At the DFT-r2SCAN level, Y5Zn4In in P4/mmm shows an interband ε2 (0.5 eV) of 27, an interband ε2 (0.75 eV) of 10, an interband ε2 (1 eV) of 15, an interband ε2 (1.25 eV) of 22, an interband ε2 (1.5 eV) of 23 and an interband ε2 (2 eV) of 20.
According to G0W0+BSE, YAsO4 in I4_1/a (on the lattice of ScAsO4) has a binding energy of the lowest direct exciton of 0.956 eV, an energy of the lowest bright exciton of 7.451 eV and a refractive index at 589 nm with excitons of 1.888.
At the r²SCAN+rVV10 and HSE06 level, AgSb2F12 in P-1 shows a strongest infrared line of 472 cm-1, a strongest infrared line's intensity of 466 km/mol, a total infrared intensity of 3048 km/mol and a highest polar longitudinal frequency of 721 cm-1.
According to DFT-r2SCAN, Sc3CrB7 in Cmcm has a volume of 10 Å³/atom.
According to DFT-r2SCAN, Ti3CS3 in P2_1/m has a nearest neighbours (Ti–C) of 2.12 Å and a nearest neighbours (Ti–S) of 2.36 Å.
According to r²SCAN+U, Fe2ZrO5 in Cmcm has a computed band gap of 2.6 eV.
According to DFT (LDA), BaSrAl4O8 in P1 has a mean electron effective mass of 0.42 m_e.
According to r²SCAN+U, Fe2TiO5 in C2/c has a bulk modulus of 205 GPa.
Experiment gives unstrained Ag (Fm-3m) a resistivity of 1.59 μΩ cm (DC). At the DFT-PBEsol level, Ag (-1% uniaxial strain along [110]) shows a phonon-limited resistivity at 300 K of 2 μΩ cm.
At the r²SCAN shifted to the HSE06 gap level, LaSb3O9 in Cmcm shows a refractive index at long wavelengths of 1.92, an electronic permittivity of 3.67, a refractive index at 589 nm of 1.95, a birefringence at long wavelengths of 0.079, a birefringence at 589 nm of 0.080 and a Abbe number of 37.
According to DFT-r2SCAN, WMoNi14 in P4/mmm has a field gradient Vzz (W) of -0.02 ×10²¹ V/m², a field gradient Vzz (Mo) of 1.10 ×10²¹ V/m², a field gradient's asymmetry (Mo) of 0.00, a quadrupole coupling size (Mo) of 0.584 MHz and a highest NQR line (Mo) of 0.175 MHz.
At the DFT-r2SCAN level, SrPd in P6_3/mmc shows a colour CIELAB (L*) of 69, a colour CIELAB (a*) of -4, a colour CIELAB (b*) of 1 and a colour CIELAB (C*) of 4.